Calculated properties

## KGaHF3 [P4bm]
r2SCAN+rVV10 results
magnetic moment: 0.00 μB/formula unit

## Na4Ti3Mn2O12 [P-3, #147]
r2SCAN results
magnetic moment: 0.00 μB/formula unit

## Co2Ni3 [I4/mmm, #139]
r2SCAN results
magnetic moment: 5.88 μB/formula unit

## YCrTeO6 [P-31c]
r2SCAN+U results
magnetic moment: 0.00 μB/formula unit

## FeCo2 [P-3m1]
PBE results
magnetic moment: 5.68 μB/formula unit

## Pb3Bi2Te6 [R-3m, #166]
r2SCAN results
magnetic moment: 0.00 μB/formula unit

## MnRhCoAl [P-43m, #215]
LDA results
remark: another spin order may be lower
magnetic moment: 4.02 μB/formula unit

## NdGa3 [Pm-3m]
PBEsol results
magnetic moment: 0.00 μB/formula unit